DFT results

At the r2SCAN+rVV10 level, Sr2TeS in P63/mmc shows an energy above hull of 63 meV/atom, a cohesive energy of 4.57 eV/atom, a density of 4.34 g/cm³ and a formation energy with spin-orbit coupling of -2.197 eV/atom. According to r2SCAN, As24Ga31ReSb8 in #160 has a bulk modulus of 67 GPa. At the r2SCAN level, Ga3Pt4ScY2 in #115 shows a computed band gap of 0.00 eV. According to r2SCAN+rVV10, Ba3BiSb in #14 has an electrons per atom (filled shells, Sb 5s) of 1.8, a band centre from the valence band top (filled shells, Sb 5s) of -7.78 eV, an electrons per atom (filled shells, Sb 5p) of 5.0 and a band centre from the valence band top (filled shells, Sb 5p) of -0.99 eV. At the r2SCAN level, AuF6Pt(100) surface in #2 (terminated by a half-occupied layer of AuF2, with F beneath) shows a moment within spheres of topmost atoms (Au) of 0.54 μB. According to r2SCAN+U, Bi2FeMgO6 in #146 has a bulk modulus of 117 GPa. At the r2SCAN level, Co3Ga2Mo in #123 shows a permittivity at 633 nm (ε1) of 3.6 and a permittivity at 633 nm (ε2) of 19. According to r2SCAN+rVV10, Ca2Cl3I in #12 has an energy above hull of 38 meV/atom, a cohesive energy of 4.17 eV/atom, a density of 2.79 g/cm³ and a formation energy with spin-orbit coupling of -2.525 eV/atom. At the r2SCAN level, Cs2O13V5 in #107 shows a largest atomic moment of 0.53 μB, a magnetisation of 0.00 T and a lead of parallel spins over the best other order of -12 meV per magnetic atom. According to r2SCANh, Be12PoSe15Zn4 in #160 has a computed band gap with spin-orbit coupling of 2.89 eV and an energy above competing phases of 53 meV/atom. According to r2SCAN, Pt4GaSn in P4/mmm has a colour CIELAB (L*) of 80, a colour CIELAB (a*) of -1, a colour CIELAB (b*) of 2 and a colour CIELAB (C*) of 3. At the PET-OMAD-S (machine-learned potential) level, NbW in #129 shows a volume of 16.6 Å³ per atom. According to r2SCAN, AgTi2Zn in #99 (remark: metallic, and in good metals electrons carry most of the heat) has a bulk over shear modulus of 2.35, a longitudinal sound speed of 5.18 km/s, a transverse sound speed of 2.70 km/s, a mean sound speed of 3.02 km/s, a Debye temperature of 355 K and a minimum lattice thermal conductivity of 0.92 W/(m K). At the r2SCAN+rVV10 level, CsGdMgS3 in #63 shows a mean electron effective mass of 9.40 electron masses. According to PBEsol, FeMnSn2 in #225 has a formation energy of 0.28 eV per atom. According to r2SCAN, CoRh2 in R-3m has a shear modulus of 122 GPa and a Young's modulus of 315 GPa.